First-principles data

* Mn2Se2S [R-3m]: r2SCAN+rVV10 net magnetisation M of the isolated layer 8 μB per formula unit, out-of-plane distance between a layer's outermost nuclei 5.91 Å, lattice strain on going from bulk to free-standing monolayer -0.5 %, bulk layer spacing d 8.91 Å, shortest interlayer contact distance d_min 3.67 Å